Calculated properties

Formula  Symmetry  Functional  Convex hull distance ΔE_hull [meV per atom]  Cohesive energy (E_coh) [eV per atom]  DOS at the Fermi level [per eV per atom]  Bare Sommerfeld coefficient [mJ/(mol K²)]  Volumetric mass density [g cm⁻³]
La2Rh4ZnGa3  P-4m2  r2SCAN meta-GGA  11  4.80  0.45  10.5  8.54
Ni4Cu2Zn3  C2/m  r2SCAN meta-GGA  64  3.53  0.63  13.41  9.00